Calculated properties

Bi2GeTe4 (R-3m, rhombohedral), conduction-band electrons by HSE06 + spin-orbit coupling => Seebeck coefficient at 600 K and a carrier concentration of 1e+18 cm⁻³ 20 uV/K, Seebeck coefficient at 600 K and a carrier concentration of 1e+19 cm⁻³ -115 uV/K, Seebeck coefficient at 600 K and a carrier concentration of 1e+20 cm⁻³ -100 uV/K
Hf2TiAgC (P4/mmm) by r2SCAN => interband imaginary permittivity ε″ at 0.5 eV 7.9, interband imaginary permittivity ε″ at 0.75 eV 13, interband imaginary permittivity ε″ at 1 eV 20, interband imaginary permittivity ε″ at 1.25 eV 20, interband imaginary permittivity ε″ at 1.5 eV 19, interband imaginary permittivity ε″ at 2 eV 17
Sr6Nb7O21(11-20) (R-3, rhombohedral), terminated by 2 O, with SrNbO, 2 O and SrNb beneath by r2SCAN => E_vac − EF 3.17 eV
C36H28CuN2O2 (P-1, triclinic) by r²SCAN+rVV10 => 2p-projected electron count per N site in the occupied bands 3.6, VBM-referenced center of mass of the occupied N 2p partial DOS -5.35 eV, 1s-projected electron count per H site in the occupied bands 0.7, VBM-referenced center of mass of the occupied H 1s partial DOS -6.18 eV, 3d-projected electron count per Cu site in the occupied bands 9.3, VBM-referenced center of mass of the occupied Cu 3d partial DOS -2.76 eV
Ag2SiSe3 (P2_1/c, monoclinic), hydrogen at an interstitial site (H_i) by HSE06 => (+/−) defect level above the top of the valence band 0.93 eV, (+/−) defect level below the bottom of the conduction band 0.75 eV
MnCu3 (Pm-3m) by r2SCAN => mean coefficient of linear thermal expansion at 1000 K 16.6 10⁻⁶/K
FeCo4Zn2Sn (P4/mmm, tetragonal) by PBEsol => density 9.380 g/cm^3, avg. NN distance rNN 2.471 Å, unit-cell edge length a 4.047 Å, lattice constant c 5.847 Å, Co-site bond length averaged over the 14 nearest neighbours 2.663 Å
RbKMnCl4 (P2_1/m, monoclinic) by HSE06 => calculated bandgap energy 5.31 eV
Zn3SeTe2 (P6_3mc, hexagonal) by r²SCAN+D4 => ΔEf -0.62 eV atom⁻¹
AuIn2Te (Pmn2_1, orthorhombic) by r²SCAN+rVV10 => interband imaginary permittivity ε″ at 0.5 eV 33, interband imaginary permittivity ε″ at 0.75 eV 38, interband imaginary permittivity ε″ at 1 eV 42, interband imaginary permittivity ε″ at 1.25 eV 32, interband imaginary permittivity ε″ at 1.5 eV 30, interband imaginary permittivity ε″ at 2 eV 23
brownmillerite Ba2In2O5, -1.2% uniaxial strain along [100] by PBEsol => lowest zone-center optical phonon frequency (negative if imaginary) 78.20 1/cm
Mg4VO5 (I4/m, tetragonal) by PBEsol (remark: not the ground state) => shear modulus (VRH average) 118.3 GPa, aggregate Young's modulus Y (VRH) 286.8 GPa, elastic tensor component C11 325.7 GPa, elastic tensor component C12 89.10 GPa, elastic tensor component C13 84.12 GPa, elastic tensor component C33 330.7 GPa
Cd in place of Al or Ga at the interface of AlN on GaN(0001), 2.85×10¹⁴ per cm² by r2SCAN => energy of segregation to the interface from within GaN -0.07 eV, energy of segregation to the interface from within AlN -0.16 eV, energy of partitioning from GaN into AlN 0.09 eV
Ca2SnBi6 (C2/m) by r²SCAN+rVV10 => resistivity–mean free path product along the worst axis 35.4 ×10⁻¹⁶ Ω m²
Li4Tl3Sn (I4/mmm, tetragonal) by r2SCAN => reflectance at 450 nm 89 %, reflectance at 550 nm 91 %, reflectance at 633 nm 91 %, reflectance at 650 nm 91 %
HgI2 on InSe by r²SCAN+rVV10 with HSE06 band edges => barrier height for electrons going from InSe to HgI2 0.193 eV
La2Rh2Sb (P4/mbm, tetragonal) by r2SCAN => DOS at the Fermi level 0.65 per eV per atom
CaMoN3 (C2/m) by r2SCAN => negative of the reaction energy with solid Cu 0.00 eV per Cu atom, first-step mass gain due to Cu uptake 0.0 %
B2 YMg (Pm-3m) by r2SCAN => average vacancy-set energy 1.65 eV
ZrNBr on WSi2N4 by r²SCAN+rVV10 => interlayer adhesion energy 17.44 meV/Å^2, vertical distance between the layers 3.371 Å, interface dipole 0.03 eV
CsNpO2(CO3) (P6_3/mmc, hexagonal) by r²SCAN+U => Bader partial charge averaged over Cs sites 0.91 e, Bader partial charge averaged over Np sites 2.65 e, Bader partial charge averaged over C sites 2.35 e, Bader partial charge averaged over O sites -1.18 e
Li2AgAl (F-43m, cubic) by r2SCAN => unscreened Drude plasma energy 7.79 eV, lowest plasmon energy 2.99 eV, spectral width of the transmission window above the plasmon 0.00 eV, plasmonic quality factor −ε1/ε2 at 633 nm 6.3, opaque-surface solar absorptance α_sol 15 %, fraction of daylight transmitted by a 10-nm-thick film 66 %
Sr4Bi6O19 (I23, cubic), holes in the valence band by HSE06 + spin-orbit coupling (remark: The holes are so heavy that they may hop rather than move in bands, which the calculation assumes) => Seebeck coefficient at 900 K and a carrier concentration of 1e+18 cm⁻³ 626 uV/K, Seebeck coefficient at 900 K and a carrier concentration of 1e+19 cm⁻³ 616 uV/K, Seebeck coefficient at 900 K and a carrier concentration of 1e+20 cm⁻³ 419 uV/K, Seebeck coefficient at 900 K and a carrier concentration of 1e+21 cm⁻³ 214 uV/K
Gd2Cl3 (C2/m, monoclinic) by r²SCAN+rVV10 => bulk modulus B0 33 GPa